First-principles data

[r2SCAN meta-GGA] β-sodium aluminate (NaAlO2): vibrational entropy (50 K) = 3.2 J/(mol K), vibrational entropy (100 K) = 14.8 J/(mol K), vibrational entropy (200 K) = 43.6 J/(mol K), vibrational entropy (298 K) = 69.2 J/(mol K), vibrational entropy (600 K) = 126.4 J/(mol K), vibrational entropy (1000 K) = 174.4 J/(mol K) [expt.: standard entropy 70.7 J/(mol K) (298 K)]
[r2SCAN meta-GGA] CuMnAsS4 [Imma]: isochoric heat capacity (50 K) = 38.5 J/(mol K), isochoric heat capacity (100 K) = 95.9 J/(mol K), isochoric heat capacity (200 K) = 145.6 J/(mol K), isochoric heat capacity (298 K) = 160.3 J/(mol K), isochoric heat capacity (600 K) = 170.8 J/(mol K), isochoric heat capacity (1000 K) = 172.9 J/(mol K)
[r2SCAN meta-GGA] W3NbTa6 [P21/m, #11]: energy above hull = 16 meV/atom, cohesive energy = 7.86 eV/atom, states at Fermi level = 0.95 per eV per atom, unenhanced Sommerfeld coefficient = 22.3 mJ/(mol K²), density = 16.62 g/cm³, formation energy with spin-orbit coupling = -0.053 eV/atom
[r2SCAN meta-GGA] Zn7Mo [Fm-3m, #225]: vibrational entropy (50 K) = 32.8 J/(mol K), vibrational entropy (100 K) = 106.4 J/(mol K), vibrational entropy (200 K) = 220.8 J/(mol K), vibrational entropy (298 K) = 295.2 J/(mol K), vibrational entropy (600 K) = 431.2 J/(mol K), vibrational entropy (1000 K) = 532.8 J/(mol K)
[r2SCAN meta-GGA] AlGa2Pd8 [Immm, #71]: energy above hull = 32 meV/atom, cohesive energy = 4.39 eV/atom, states at Fermi level = 0.31 per eV per atom, unenhanced Sommerfeld coefficient = 7.9 mJ/(mol K²), density = 10.29 g/cm³
[r2SCAN meta-GGA] Cu2BaGe [Pmmn, #59]: energy above hull = 60 meV/atom, cohesive energy = 3.73 eV/atom, states at Fermi level = 0.25 per eV per atom, unenhanced Sommerfeld coefficient = 2.32 mJ/(mol K²), density = 6.42 g/cm³
[r2SCAN meta-GGA] La2Ni3RuGa4 [P-4m2]: energy above hull = 1 meV/atom, cohesive energy = 4.51 eV/atom, states at Fermi level = 0.54 per eV per atom, unenhanced Sommerfeld coefficient = 12.8 mJ/(mol K²), density = 7.85 g/cm³
[a learned potential, harmonic, at constant volume, without any electrons' part, on a structure that the potential relaxed and DFT didn't] Ga38Co39Zr3 [P4/m, #83]: harmonic heat capacity at 298 K by a learned potential = 1864 J/(mol K)
[PBEsol+DMFT] MoRu5 [Cmmm]: electronic heat capacity coefficient γ = 18.462 mJ/(mol K²)
[r2SCAN meta-GGA] FeNi2Te2 [P21/m, #11]: energy above hull = 63 meV/atom, cohesive energy = 3.82 eV/atom, states at Fermi level = 0.44 per eV per atom, unenhanced Sommerfeld coefficient = 5.15 mJ/(mol K²), density = 7.84 g/cm³, formation energy with spin-orbit coupling = -0.106 eV/atom
[r2SCAN meta-GGA] SnAl3Au4Ca2 [P-4m2, #115]: energy above hull = 49 meV/atom, cohesive energy = 3.82 eV/atom, states at Fermi level = 0.38 per eV per atom, unenhanced Sommerfeld coefficient = 8.9 mJ/(mol K²), density = 8.45 g/cm³, formation energy with spin-orbit coupling = -0.661 eV/atom
[PBEsol+DMFT] TiCuAgF8 [P3m1], at 8 GPa: electronic heat capacity coefficient γ = 34.00 mJ/(mol K²)